Computed values

Pd(001)/CaTiO3(001) interface by r2SCAN+rVV10 with HSE06 band edges -> electron barrier 0.76 eV
P4/mmm MnGa(101) on P42/mnm FeF2(101) by r2SCAN+rVV10 with HSE06 band edges (remark: this method failed a lab check: a barrier's change between two metals on one substrate) -> electron barrier 2.08 eV, hole barrier 1.63 eV
bcc Mo(110) contact on cubic Ge(110) by r2SCAN+rVV10 with HSE06 band edges (remark: this method failed a lab check: a barrier's change between two metals on one substrate) -> electron barrier 0.56 eV, hole barrier 0.11 eV
CoSi2(001) contact to Si(001) with Co at half-monolayer coverage and nitrogen substituted for silicon at the interface, 1.69×10¹⁴/cm² by r2SCAN meta-GGA (remark: another sort of site lies lower; a lone dopant may differ; an idealized interface; this method failed its lab check) -> electron barrier 0.43 eV, hole barrier 0.35 eV
rutile RuO2(100) contact on orthorhombic Ag2SeO4(111) by r2SCAN+rVV10 with HSE06 band edges (remark: this method failed a lab check: a barrier's change between two metals on one substrate) -> electron barrier 0.92 eV, hole barrier 1.11 eV
fluorite-type PrH2(110) contact on orthorhombic InGaN2(100) [wurtzite (11-20)] by r2SCAN+rVV10 with HSE06 band edges (remark: this method failed a lab check: a barrier's change between two metals on one substrate; 4f levels left out) -> electron barrier -0.148 eV, hole barrier 1.74 eV
fcc Pt(110) contact on tetragonal La2O2Te(103) by r2SCAN+rVV10 with HSE06 band edges (remark: this method failed a lab check: a barrier's change between two metals on one substrate) -> electron barrier 1.82 eV, hole barrier 0.80 eV
Ca(001) on LiF(001) (rock salt structure) by r2SCAN+rVV10 with HSE06 band edges -> electron barrier 3.71 eV
CaSi/Si(111) Schottky contact, with Se segregated at the interface by r2SCAN with HSE06 band edges (remark: this method failed its lab check) -> electron barrier 0.76 eV, hole barrier 0.36 eV
Zr2Ni/Si(110) Schottky contact by r2SCAN with HSE06 band edges (remark: this method failed its lab check) -> electron barrier 0.38 eV, hole barrier 0.74 eV
hexagonal Nb2GaC(0001) contact on hexagonal AlN(0001)A by r2SCAN+rVV10 with HSE06 band edges (remark: this method failed a lab check: a barrier's change between two metals on one substrate) -> electron barrier 2.52 eV, hole barrier 3.12 eV
W(110) on LaScO3(001) (orthorhombic perovskite structure) by r2SCAN+rVV10 with HSE06 band edges -> electron barrier 1.77 eV
Ni(111)/LiTaO3(10−10) interface by r2SCAN+rVV10 with HSE06 band edges -> electron barrier 1.57 eV
cubic TiIr3(100) contact on cubic SrSe(100) by r2SCAN+rVV10 with HSE06 band edges (remark: this method failed a lab check: a barrier's change between two metals on one substrate) -> electron barrier 0.689 eV, hole barrier 2.25 eV
cubic ThN(100) contact on hexagonal BN(0001) by r2SCAN+rVV10 with HSE06 band edges (remark: this method failed a lab check: a barrier's change between two metals on one substrate) -> electron barrier 0.771 eV, hole barrier 4.75 eV
a-Ti0.8Zr0.2O2/GaAs by r2SCAN with hybrid band edges (remark: a learned potential made the glass; this method failed its lab check) -> electron barrier 0.721 eV, hole barrier 2.827 eV
hexagonal La(0001) contact on TiO2(110) [P4_2/mnm] by r2SCAN+rVV10 with HSE06 band edges (remark: this method failed a lab check: a barrier's change between two metals on one substrate) -> electron barrier 0.38 eV, hole barrier 2.99 eV
bcc Cs(110) contact on cubic BP(110) by r2SCAN+rVV10 with HSE06 band edges (remark: this method failed a lab check: a barrier's change between two metals on one substrate) -> electron barrier 0.62 eV, hole barrier 1.33 eV
Ru on GaSb(001) by r2SCAN with HSE06 band edges (remark: this method failed a lab check: a barrier's change between two contacts on one III–V crystal; this method failed a lab check: a barrier's change between two nitrides or other such compounds on Si or Ge) -> electron barrier 0.41 eV, hole barrier 0.12 eV
a-Al0.9Zn0.1O1.45/WS2 monolayer by r2SCAN with hybrid band edges (remark: a learned potential made the glass; this method failed its lab check) -> electron barrier 1.627 eV, hole barrier 3.103 eV
Be5Au/AlN(000-1) Schottky contact by r2SCAN with HSE06 band edges (remark: this method failed its lab check) -> electron barrier 1.95 eV, hole barrier 3.66 eV
cubic Fe(110) contact on trigonal SiO2(01-11) by r2SCAN+rVV10 with HSE06 band edges (remark: this method failed a lab check: a barrier's change between two metals on one substrate) -> electron barrier 3.26 eV, hole barrier 4.60 eV
tetragonal TiAl3(001) contact on rhombohedral YOF(0001) by r2SCAN+rVV10 with HSE06 band edges (remark: this method failed a lab check: a barrier's change between two metals on one substrate) -> electron barrier 1.92 eV, hole barrier 4.74 eV
rhombohedral B13C2(0001) contact on rhombohedral AlF3(0001) by r2SCAN+rVV10 with HSE06 band edges (remark: this method failed a lab check: a barrier's change between two metals on one substrate) -> electron barrier 3.22 eV, hole barrier 7.52 eV
Li/Si(001) Schottky contact by r2SCAN with HSE06 band edges -> electron barrier -0.00505 eV, hole barrier 1.12 eV
P63/mmc Ti3Al(0001) on P4/nmm LaOF(001) by r2SCAN+rVV10 with HSE06 band edges (remark: this method failed a lab check: a barrier's change between two metals on one substrate) -> electron barrier 1.99 eV, hole barrier 4.41 eV
413 MAX phase AlTi4N3(0001) contact on tetragonal PtS(110) by r2SCAN+rVV10 with HSE06 band edges (remark: this method failed a lab check: a barrier's change between two metals on one substrate) -> electron barrier 0.49 eV, hole barrier 1.08 eV
a-Ti0.7Ta0.3O2.15/GaN by r2SCAN with hybrid band edges (remark: a learned potential made the glass; this method failed a lab check: barrier for electrons) -> electron barrier 0.698 eV
NaTl-type LiGa(110) contact on rhombohedral GeTe(11-20) by r2SCAN+rVV10 with HSE06 band edges (remark: this method failed a lab check: a barrier's change between two metals on one substrate) -> electron barrier 0.152 eV
Au(111) on K-ended KMgF3(001) (cubic perovskite structure) by r2SCAN+rVV10 with HSE06 band edges -> electron barrier 6.09 eV
Pt2Ge/GaSb(001) Schottky contact by r2SCAN with HSE06 band edges (remark: this method failed a lab check: a barrier's change between two contacts on one III–V crystal; this method failed a lab check: a barrier's change between two nitrides or other such compounds on Si or Ge) -> electron barrier 0.423 eV, hole barrier 0.115 eV
TiSi2(010) [Fddd] contact on hexagonal InN(11-20) by r2SCAN+rVV10 with HSE06 band edges (remark: this method failed a lab check: a barrier's change between two metals on one substrate) -> electron barrier -0.92 eV, hole barrier 1.61 eV